Task: estimate the DFT (r2SCAN) result for omega-Al7Cu2Ru.
Answer: modulus of rigidity (G) 81 GPa and Young modulus 199 GPa

Q: What does r2SCAN+rVV10 give for B4MoY [Pbam, No. 55]?
A: The modulus of rigidity (G) is 202 GPa and the Young modulus is 466 GPa.

Q: What does r2SCAN+rVV10 give for Cl3Hf2K6ScTe6 [P-31m, No. 162]?
A: The modulus of rigidity (G) is 20 GPa and the Young modulus is 49 GPa.

Q: What does DFT (r2SCAN) give for Pr3Ni [Pnma]?
A: The modulus of rigidity (G) is 14.0 GPa, the Young modulus is 37.5 GPa, the Poisson's ratio σ is 0.34, the crystal density is 6.75 g/cm3, the B is 37.9 GPa and the universal anisotropy index A^U is 1.0.

Q: What does DFT (r2SCAN) give for O9Ti3Y2 [Pnma, No. 62]?
A: The modulus of rigidity (G) is 94 GPa and the Young modulus is 240 GPa.

Task: estimate the DFT (r2SCAN) result for AgIrLa2 [P2_1/m, No. 11].
Answer: modulus of rigidity (G) 15.8 GPa, Young modulus 43.2 GPa, Poisson's ratio σ 0.37, crystal density 8.91 g/cm3, B 53.1 GPa and universal anisotropy index A^U 1.3

Q: What does DFT (r2SCAN) give for TaMo5 [C2/m]?
A: The modulus of rigidity (G) is 120 GPa, the Young modulus is 311 GPa, the Poisson's ratio σ is 0.30, the crystal density is 11.4 g/cm3, the B is 262 GPa and the universal anisotropy index A^U is 0.24.

Q: What does DFT (r2SCAN) give for dipalladium silicide [P-62m, No. 189]?
A: The modulus of rigidity (G) is 52.8 GPa, the Young modulus is 145 GPa, the Poisson's ratio σ is 0.37, the crystal density is 9.45 g/cm3, the B is 190 GPa and the universal anisotropy index A^U is 1.9.
Experimentally, it has a density of 9.59 g/cm³.